DFT results

crystal, symmetry, theory, result
Ba3CaNi, "Pm-3m, no. 221", DFT-r2SCAN, unit-cell volume 239.1 Å³; number of atoms in the cell 5
Nb2O2I3Br, "P1, no. 1", rVV10, unit-cell volume 211.4 Å³; number of atoms in the cell 8; volume per atom 26.43 Å³
Ac4NiMn3O12, "R-3c, no. 167", r2SCAN+U, unit-cell volume (hexagonal axes) 1484 Å³; number of formula units Z 6; volume per atom 12.37 Å³
CaPb15Tm8Sb8O48, "P1, no. 1", r2SCANh, unit-cell volume (80 atoms) 1118 Å³